Computed values

CuFe(BO3)2 (R-3, rhombohedral) by r2SCAN+U → volume of the unit cell (hexagonal axes, 30 atoms) 262.5 Å³, volume per atom 8.750 Å³
Sr3HfTiO7 (I4mm, tetragonal) by MACE-MPA-0+D3(BJ) (machine-learned potential) → volume of the unit cell (Z = 2) 333.5 Å³
In3GaTe2Se2 (C2, monoclinic) by DFT (PBEsol) → volume of the unit cell (16 atoms) 441.2 Å³
Ta3Nb2Ni (Cmmm, orthorhombic) by MACE-MPA-0 (machine-learned potential) → volume of the unit cell (12 atoms) 204.0 Å³
Hf2ZrTiO8 (C222, orthorhombic) by r2SCAN+D3(BJ) → volume of the unit cell 320.6 Å³, number of formula units Z 2, volume per atom 13.36 Å³
LiGaO2 (P4/mmm, tetragonal) by MACE-MPA-0 (machine-learned potential) → volume of the unit cell 34.68 Å³, number of atoms in the cell 4
CsAl2I5Cl2 (Fdd2, orthorhombic) by DFT (PBE) → volume of the unit cell 6785 Å³, number of atoms in the cell 80
zinc-blende ZnS (F-43m, cubic) by DFT (PBEsol) → volume of the unit cell 153.9 Å³, number of formula units Z 4, volume per atom 19.24 Å³
CuBSeS (I212121) by r2SCAN meta-GGA → volume of the unit cell 246.6 Å³, number of formula units Z 4
Os2MnAl (Fm-3m) by r2SCAN meta-GGA → volume of the unit cell 212.0 Å³, number of formula units Z 4
MgS (P63mc) by SevenNet-l3i5 (machine-learned potential) → volume of the unit cell 185.1 Å³, number of formula units Z 4
Sr2MoO5 (P1, triclinic) by HSE06 hybrid DFT → volume of the unit cell (32 atoms) 531.5 Å³